Computed values

cubic Ag3SeH in Pm-3m, no. 221
functional: MS2
cell volume: 75.71 Å³
number of atoms in the cell: 5

FeOsRhGe in F-43m
functional: r2SCAN
cell volume: 216.4 Å³
number of formula units Z: 4

tetragonal Al2Ir2CoHf2Mg in P-4m2, no. 115
functional: r2SCAN
cell volume (8 atoms): 125.2 Å³

rhombohedral NbAl2LiO6 in R3, no. 146
functional: MACE-MPA-0 (machine-learned potential)
cell volume (hexagonal axes): 295.9 Å³
number of formula units Z: 3

hexagonal Pt5Sc in P6/mmm, no. 191
functional: PET-OMat-S (machine-learned potential)
cell volume (6 atoms): 107.3 Å³

YSc2InN4 in I-4m2
functional: PET-OMAD-S (machine-learned potential)
cell volume (Z = 2): 197.4 Å³

orthorhombic Ru5TaTi6 in Immm, no. 71
functional: r2SCAN
cell volume: 355.9 Å³
number of formula units Z: 2

orthorhombic CuSi2P3 in Imm2, no. 44
functional: r2SCAN
cell volume (Z = 2): 213.8 Å³

tetragonal PtPdCsGe2 in I-4m2, no. 119
functional: r2SCAN
cell volume (10 atoms): 258.6 Å³

cubic La2Zr2O7 (lanthanum zirconate) in Fd-3m, no. 227
functional: optB86b-vdW
cell volume (88 atoms): 1258 Å³

CdMgSe2 in P3m1
functional: MACE-MPA-0 (machine-learned potential)
cell volume: 115.0 Å³
number of formula units Z: 1

monoclinic Sr3TeS2 in C2/m, no. 12
functional: r2SCAN
cell volume (24 atoms): 739.7 Å³

CsBe(SO4)F in P213
functional: HSEsol
cell volume: 491.2 Å³
number of atoms in the cell: 32

monoclinic Cs5SiBiAs2 in P2_1/m, no. 11
functional: r2SCAN
cell volume (Z = 2): 783.0 Å³
volume per atom: 43.50 Å³

monoclinic TiScN2 in C2/m, no. 12
functional: r2SCAN
cell volume: 165.0 Å³
number of atoms in the cell: 16

trigonal VZrHfO6 in P3m1, no. 156
functional: PBE
cell volume (Z = 1): 93.51 Å³

NiPtSi2 in Pmc21
functional: TM
cell volume (Z = 2): 105.7 Å³

triclinic CoCu11La12O36 in P-1, no. 2
functional: r2SCAN+U
cell volume (Z = 1): 690.6 Å³
volume per atom: 11.51 Å³

tetragonal AuRuTa2 in P4/nmm, no. 129
functional: r2SCAN
cell volume (8 atoms): 134.1 Å³

NP-SnPdLa
functional: r2SCAN
cell volume (Z = 4): 295.0 Å³

orthorhombic AlBa4Ge3 in Pmm2, no. 25
functional: r2SCAN
cell volume: 274.2 Å³
number of atoms in the cell: 8

tetragonal IrY2H2 in I4/mmm, no. 139
functional: PBEsol
cell volume (10 atoms): 145.1 Å³

pyrite-type titanium dioxide in Pa-3, no. 205
functional: OFR2
cell volume: 114.2 Å³
number of atoms in the cell: 12

ferroelectric sodium nitrite
functional: GAM
cell volume (Z = 2): 110.4 Å³